Computed values

zinc rhodium oxide in Fd$\bar{3}$m, holes by HSE06 + SOC => S (900 K, doping 1e+18 cm⁻³) 883 uV/K, S (900 K, doping 1e+19 cm⁻³) 685 uV/K, S (900 K, doping 1e+20 cm⁻³) 487 uV/K, S (900 K, doping 1e+21 cm⁻³) 289 uV/K
PbSn3Te4 in Pm-3m, electrons by HSE06 + SOC => S (900 K, doping 1e+18 cm⁻³) 71 uV/K, S (900 K, doping 1e+19 cm⁻³) 44 uV/K, S (900 K, doping 1e+20 cm⁻³) -108 uV/K, S (900 K, doping 1e+21 cm⁻³) -119 uV/K